{"formula": "half-Heusler PtSnTi", "sg": "F4̄3m", "xc": "r2SCAN0", "cell volume (Z = 4) [Å³]": 232.1}
{"formula": "ordered Ta₀.₅Nb₀.₅N", "sg": "P3m1", "xc": "DFT (PBE)", "cell volume (4 atoms) [Å³]": 52.75}
{"formula": "As₂Au₂CaNa", "sg": "P3̄m1", "xc": "r2SCAN meta-GGA", "cell volume (Z = 1) [Å³]": 137.1}
{"formula": "As₂NbNi₉", "sg": "P4/mmm", "xc": "r2SCAN meta-GGA", "cell volume [Å³]": 138.6, "number of atoms in the cell": 12}
{"formula": "Bi₆O₁₂W", "sg": "R3̄", "xc": "r2SCAN+rVV10", "cell volume (hexagonal axes) [Å³]": 865.3, "number of atoms in the cell": 57}
{"formula": "Bi₂Li₃Sc", "sg": "P3̄m1", "xc": "r2SCAN meta-GGA", "cell volume [Å³]": 126.2, "number of formula units Z": 1, "volume per atom [Å³]": 21.03}
{"formula": "YPtAu4", "sg": "F-43m", "xc": "WC", "cell volume [Å³]": 446.3, "number of formula units Z": 4}
{"formula": "ScInO3", "sg": "Pna21", "xc": "DFT (PBE)", "cell volume (20 atoms) [Å³]": 244.2}
{"formula": "Sr4AgAu2Bi", "sg": "R-3m", "xc": "DFT (PBEsol)", "cell volume (hexagonal axes, 24 atoms) [Å³]": 702.7}
{"formula": "Sr2OCl2", "sg": "Cmmm", "xc": "SevenNet-0 (machine-learned potential)", "cell volume [Å³]": 245.0, "number of atoms in the cell": 10}
{"formula": "Al₂GaInP₄", "sg": "Pm", "xc": "LAK", "cell volume (8 atoms) [Å³]": 177.7}
{"formula": "Cu₂Li₂NbNi₉Sb₄", "sg": "I4/mmm", "xc": "r2SCAN meta-GGA", "cell volume [Å³]": 504.7, "number of formula units Z": 2}
{"formula": "α-LiAlO2", "sg": "R-3m", "xc": "PBEsol+D3(BJ)", "cell volume (hexagonal axes, Z = 3) [Å³]": 95.57}
{"formula": "O₄SiZr", "sg": "Pmc2₁", "xc": "rigid-ion Morse (force field)", "cell volume [Å³]": 210.2, "number of formula units Z": 2, "volume per atom [Å³]": 17.52}
{"formula": "Cu3AcTc4O12", "sg": "Im-3", "xc": "r2SCAN meta-GGA", "cell volume [Å³]": 437.6, "number of atoms in the cell": 40, "volume per atom [Å³]": 10.94}
{"formula": "AlLiO₄Ti", "sg": "Imma", "xc": "r2SCANh", "cell volume [Å³]": 270.8, "number of formula units Z": 4}
{"formula": "Br₃CsSr", "sg": "P1", "xc": "DFT-LDA", "cell volume (Z = 1) [Å³]": 193.1}
{"formula": "HP1-S₂Si", "xc": "vdW-DF-C09", "cell volume (Z = 4) [Å³]": 264.4, "volume per atom [Å³]": 22.03}
{"formula": "F₆NiRb₂", "sg": "Fm3̄m", "xc": "r2SCAN meta-GGA", "cell volume [Å³]": 594.0, "number of atoms in the cell": 36}
{"formula": "MnPd₇", "sg": "R3̄m", "xc": "r2SCAN meta-GGA", "remark": "doubtful", "cell volume (hexagonal axes) [Å³]": 357.6, "number of formula units Z": 3, "volume per atom [Å³]": 14.90}
{"formula": "Co2NiPd2Si10", "sg": "Immm", "xc": "DFT (PBEsol)", "cell volume (Z = 2) [Å³]": 413.7, "volume per atom [Å³]": 13.79}
{"formula": "CuSi₂Zr", "sg": "P4/nmm", "xc": "HSE06 hybrid DFT", "cell volume [Å³]": 123.3, "number of atoms in the cell": 8}
{"formula": "Cu₂GeTe₄Zn", "sg": "Fmm2", "xc": "SevenNet-l3i5 (machine-learned potential)", "cell volume (Z = 4) [Å³]": 895.3, "volume per atom [Å³]": 27.98}
{"formula": "CaO₅TeZn", "sg": "C2/c", "xc": "DFT (PBEsol)", "cell volume [Å³]": 415.7, "number of formula units Z": 4}